crystal & symmetry & method & result \\
\hline
Tl₂NiPu₃O₁₂ & P-1 & r2SCAN+U & magnetic moment at the Ni site 1.63 Bohr magnetons \\
InPaV₂O₈ & I-4 & r2SCAN meta-GGA & magnetic moment at the Pa site 0.12 Bohr magnetons \\
FeRhIrGa & F-43m & r2SCAN meta-GGA & magnetic moment at the Fe site 3.40 Bohr magnetons; magnetic moment at the Rh site 0.66 Bohr magnetons; magnetic moment at the Ir site 0.60 Bohr magnetons \\
Li2AcUF8 & I-4 & r2SCAN+U & magnetic moment at the U site 2.53 Bohr magnetons \\
Li₂SrMnCl₆ & R3 & r2SCAN+U & magnetic moment at the Mn site 4.52 Bohr magnetons \\
La₄RuAl & C2/c & r2SCAN meta-GGA & magnetic moment at the Ru site 0.06 Bohr magnetons \\
Mn₃RhPt₁₂ & P4/mmm & r2SCAN meta-GGA & magnetic moment at the Rh site 0.92 Bohr magnetons \\
C₂₈H₃₄CuN₄O₆ & P-1 & r2SCAN+rVV10 & magnetic moment at the Cu site 0.66 Bohr magnetons \\